DFT results

At the DFT (r2SCAN) level, La3FeSn in P4mm shows a first-neighbor distance r(La–Fe) of 2.26 Å and a first-neighbor distance r(La–Sn) of 3.68 Å.